Simulation summary

crystal, symmetry, theory, HSE06 SHC [ħ/e S/cm], "σ_SH (HSE06, spin ∥ spin current) [ħ/e S/cm]"
Ge₂Po, "Cmcm, orthorhombic", "HSE06, intrinsic part, bands filled at 300 K", 166, 152